MACE-MPA-0 (machine-learned potential) run on hexagonal V4InGaC2 [P-6m2], (3+3) SL finished: atomic volume = 12.7 A^3/atom
HSE06 hybrid DFT run on monoclinic Cu2PbTe3 [Cm] finished: atomic volume = 29.9 A^3/atom